{"formula": "Ag3RhSr4", "sg": "Pmm2, No. 25", "xc": "r2SCAN", "plasma energy ħω_p [eV]": 3.24, "rms Fermi velocity ⟨v_F²⟩^(1/2) [×10⁵ m/s]": 4.69, "ρ·λ [×10⁻¹⁶ Ω m²]": 24.3, "minimum unscreened plasma frequency [eV]": 2.48, "largest principal value of ω_p [eV]": 4.01, "best-axis ρλ [×10⁻¹⁶ Ω m²]": 16.8}
{"formula": "Hf4RuIr3", "sg": "I4/mmm", "xc": "r2SCAN", "plasma energy ħω_p [eV]": 4.10, "rms Fermi velocity ⟨v_F²⟩^(1/2) [×10⁵ m/s]": 4.76, "ρ·λ [×10⁻¹⁶ Ω m²]": 14.9, "minimum unscreened plasma frequency [eV]": 3.79, "largest principal value of ω_p [eV]": 4.25, "best-axis ρλ [×10⁻¹⁶ Ω m²]": 14.3}
{"formula": "Zn2Ca3Ge4", "sg": "C2/m, No. 12", "xc": "r2SCAN", "plasma energy ħω_p [eV]": 2.86, "rms Fermi velocity ⟨v_F²⟩^(1/2) [×10⁵ m/s]": 6.32, "ρ·λ [×10⁻¹⁶ Ω m²]": 39.0, "minimum unscreened plasma frequency [eV]": 1.94, "largest principal value of ω_p [eV]": 3.33, "best-axis ρλ [×10⁻¹⁶ Ω m²]": 29.8}
{"formula": "Mo3Cr", "sg": "Cmmm", "xc": "r2SCAN", "plasma energy ħω_p [eV]": 5.12, "rms Fermi velocity ⟨v_F²⟩^(1/2) [×10⁵ m/s]": 6.80, "ρ·λ [×10⁻¹⁶ Ω m²]": 13.6, "minimum unscreened plasma frequency [eV]": 4.48, "largest principal value of ω_p [eV]": 5.44, "best-axis ρλ [×10⁻¹⁶ Ω m²]": 11.7}
{"formula": "Ca4RhAu3", "sg": "R-3m", "xc": "r2SCAN", "plasma energy ħω_p [eV]": 5.56, "rms Fermi velocity ⟨v_F²⟩^(1/2) [×10⁵ m/s]": 6.86, "ρ·λ [×10⁻¹⁶ Ω m²]": 12.3, "minimum unscreened plasma frequency [eV]": 5.47, "largest principal value of ω_p [eV]": 5.60, "best-axis ρλ [×10⁻¹⁶ Ω m²]": 12.2}
{"formula": "Mg3Sc", "sg": "P4/mmm, No. 123", "xc": "r2SCAN", "plasma energy ħω_p [eV]": 4.64, "rms Fermi velocity ⟨v_F²⟩^(1/2) [×10⁵ m/s]": 5.10, "ρ·λ [×10⁻¹⁶ Ω m²]": 13.0, "minimum unscreened plasma frequency [eV]": 4.31, "largest principal value of ω_p [eV]": 5.25, "best-axis ρλ [×10⁻¹⁶ Ω m²]": 11.8}
{"formula": "Ag2NiCoLa6", "sg": "R-3, No. 148", "xc": "r2SCAN", "plasma energy ħω_p [eV]": 2.47, "rms Fermi velocity ⟨v_F²⟩^(1/2) [×10⁵ m/s]": 2.53, "ρ·λ [×10⁻¹⁶ Ω m²]": 22.3, "minimum unscreened plasma frequency [eV]": 2.16, "largest principal value of ω_p [eV]": 2.61, "best-axis ρλ [×10⁻¹⁶ Ω m²]": 20.3}
{"formula": "Au4HfCa", "sg": "P4/mmm, No. 123", "xc": "r2SCAN", "plasma energy ħω_p [eV]": 3.94, "rms Fermi velocity ⟨v_F²⟩^(1/2) [×10⁵ m/s]": 5.78, "ρ·λ [×10⁻¹⁶ Ω m²]": 19.6, "minimum unscreened plasma frequency [eV]": 3.07, "largest principal value of ω_p [eV]": 4.31, "best-axis ρλ [×10⁻¹⁶ Ω m²]": 16.3}
{"formula": "GaPt6Ba2B", "sg": "R-3m, No. 166", "xc": "r2SCAN", "plasma energy ħω_p [eV]": 3.29, "rms Fermi velocity ⟨v_F²⟩^(1/2) [×10⁵ m/s]": 4.41, "ρ·λ [×10⁻¹⁶ Ω m²]": 21.6, "minimum unscreened plasma frequency [eV]": 1.89, "largest principal value of ω_p [eV]": 3.80, "best-axis ρλ [×10⁻¹⁶ Ω m²]": 16.7}
{"formula": "Ti4AgS8", "sg": "C2/m, No. 12", "xc": "r2SCAN", "plasma energy ħω_p [eV]": 2.15, "rms Fermi velocity ⟨v_F²⟩^(1/2) [×10⁵ m/s]": 2.79, "ρ·λ [×10⁻¹⁶ Ω m²]": 31.7, "minimum unscreened plasma frequency [eV]": 1.19, "largest principal value of ω_p [eV]": 2.51, "best-axis ρλ [×10⁻¹⁶ Ω m²]": 23.8}
{"formula": "RhLa2Si", "sg": "P21/m, No. 11", "xc": "r2SCAN", "plasma energy ħω_p [eV]": 2.50, "rms Fermi velocity ⟨v_F²⟩^(1/2) [×10⁵ m/s]": 2.86, "ρ·λ [×10⁻¹⁶ Ω m²]": 24.2, "minimum unscreened plasma frequency [eV]": 2.00, "largest principal value of ω_p [eV]": 2.78, "best-axis ρλ [×10⁻¹⁶ Ω m²]": 20.1}
{"formula": "Sc2HfZn3", "sg": "P-3m1", "xc": "r2SCAN", "plasma energy ħω_p [eV]": 3.12, "rms Fermi velocity ⟨v_F²⟩^(1/2) [×10⁵ m/s]": 3.14, "ρ·λ [×10⁻¹⁶ Ω m²]": 18.0, "minimum unscreened plasma frequency [eV]": 3.01, "largest principal value of ω_p [eV]": 3.33, "best-axis ρλ [×10⁻¹⁶ Ω m²]": 16.0}